Computed values

- ZnTiF6·6H2O (R-3): r2SCAN+rVV10 bulk modulus 8 GPa
- In₃Mg₃Ba (Pmmn): DFT (r2SCAN) bulk modulus 39 GPa